With anisotropic Eliashberg theory in PBEsol, we obtain for SrIrSi [P213] a superconducting transition temperature from anisotropic Eliashberg theory of 9.6 K.
Calculations on Pt₂CrO₆ (platinum chromium oxide) [C2/m, No. 12] with r²SCAN+U (remark: the magnetic order is undecided) yield a largest local moment of 2.09 μ_B, a saturation magnetic polarisation J_s of 0.24 T, a magnitude of the spin polarization at the Fermi level of 86 % and an energy of the lowest non-ferromagnetic order relative to the ferromagnetic state of 1 meV per magnetic atom.
With PBEsol, we obtain for CsRbSnCl₆ (cesium rubidium tin chloride) [F-43m, No. 216] (superlattice, 1/1 stacking) an E_f of -1.58 eV/atom.
Calculations on CuInSSe [Pmm2] (-1.5% uniaxial strain along [100]) with PBEsol yield an a-axis lattice constant of 3.932 Å, a length of lattice vector b of 4.006 Å, a lattice constant c of 5.663 Å, a volumetric mass density of 5.387 g/cm³, an average nearest-neighbor distance of 2.367 Å and a shortest Se–neighbor distance in the first coordination shell of 2.411 Å.